Formula, Space group, Case, Method, Result
ZrRu on 4H-SiC(0001), -, -, DFT-r2SCAN, interface energy 1.89 J/m²
tetragonal intermetallic NiRhCu₄, #123, -, r2SCAN+SOC, "orbital moments (spins along c, Rh) 0.050 μB"
Nb2CN, P63/mmc, spin-orbit: if heavy, r2SCAN with the coupling to phonons, "Sommerfeld coefficient γ in r2SCAN, with any correction for spin-orbit coupling 4.49 mJ/(mol K²)"
tetragonal potassium vanadium oxide (K₃VO₄), #121, "(100) surface, t_film = 11.1 Å", DFT-r2SCAN, surface electron affinity 1.0 eV